First-principles data

TlFeS2 (space group No. 12) by r²SCAN (remark: not the ground state; doubtful) → mean interatomic distance between thallium and its 6 nearest neighbouring atoms 3.224 Å